First-principles data

Pnma LaInO3(100) on P-4m2 HgCdTe2(100) [zincblende (110)] by r2SCAN+rVV10 -> work of separation per unit area 0.50 J/m^2, shortest interfacial contact distance 2.18 angstrom, interface dipole (ID) -0.29 eV
C₁₅H₁₂Br₂N₂O₃ (Cc), F_{O} center, site 4a at 0.22 0.09 0.71 by r2SCAN+rVV10 with HSE06 band edges -> (+1/0) donor level above the valence band 1.63 eV, (+1/0) donor level below the conduction band 1.56 eV
alpha-Si₃N₄, N_{Si} center, site 6c at 0.08 0.51 0, in the growth that favours it most by r2SCAN with HSE06 band edges (remark: further charges may be stable) -> formation energy at the VBM for charge state +1 8.22 eV, formation energy at the VBM for charge state 0 9.44 eV, formation energy at the VBM for charge state -1 12.61 eV, formation energy at the VBM for charge state -2 16.18 eV, formation energy at the VBM for charge state -3 20.36 eV
C₁₆H₁₇NO₄ (P2₁) by r2SCAN+rVV10 shifted to the HSE06 gap -> refractive index n (λ → ∞) 1.69, high-frequency relative permittivity 2.85, refractive index n (λ = 589 nm) 1.72, birefringence in the long-wavelength limit 0.170, birefringence at a wavelength of 589 nm 0.184, Abbe number V_d 30
HfSi2O6 (C2/c) by r2SCAN -> V_zz(Hf) -11.4 ×10²¹ V/m², asymmetry parameter η of the Hf EFG tensor 0.82, magnitude of the Hf quadrupole coupling constant 930 MHz, highest zero-field quadrupole resonance frequency of the Hf nuclei 185 MHz, V_zz(Si) 2.28 ×10²¹ V/m², asymmetry parameter η of the Si EFG tensor 0.42
SnGaLa₄O (Cmcm) by r2SCAN -> density of states at the Fermi energy 0.72 per eV per atom
chalcopyrite AlAgS₂ by r2SCAN (remark: signs depend on the cell's orientation) -> Pockels tensor component r41 -1.66 pm/V, Pockels tensor component r63 -1.63 pm/V
NiFeB (Ima2) by r2SCAN -> C44 100 GPa, C55 144 GPa, C66 119 GPa
AlCu₃ (P4/mmm), (100) face, terminated by CuAl over 2 Cu by r2SCAN -> work function φ 4.5 eV
MgI₂O₆ (P2₁) by r2SCAN -> atomic volume 15 Å3/atom
NiCuBa₂O₄ (C2/m), -3% biaxial strain in the (001) plane, other dimensions held by r2SCAN -> lowest zone-centre optic mode frequency (negative when imaginary) 60.95 cm-1
Al₆AsP₅ (Cm) by r2SCAN -> lattice parameter along the a axis 6.742 angstrom, lattice parameter b 11.68 angstrom, lattice parameter c 6.742 angstrom, mass density 2.599 g/cm³, average nearest-neighbor distance ⟨d_NN⟩ 2.374 angstrom, angle between the a and c axes of the conventional cell 109.5 °
ZnHg₂PbS₄ (Pmm2) by PET-MAD-S 1.6+D3(BJ) (machine-learned potential) (remark: doubtful: it relaxed to a cell whose proportions differ from the given one's by over 8%) -> atomic volume 25 Å3/atom
Hf3CO4 (Cmcm), temperature: 300 by r2SCAN -> κ_ph ∥ c (300 K, BTE, r2SCAN) 15.65 W m-1 K-1
Mo₃WTe₄Se₄ (P3m1) by r2SCAN shifted to the HSE06 gap + SOC -> calculated blueshift of the absorption onset from the bandgap 0.89 eV, direct optical absorption onset E_onset at 10 μm⁻¹ 1.65 eV, absorption coefficient at 589 nm from direct transitions 24 per μm, maximum theoretical PV efficiency for a 0.5-micrometer-thick absorber (direct absorption only) 5.3 %
Rh₈La₃Ca (R3m), (11-26) face by r2SCAN -> γ_surf 1.6 J/m^2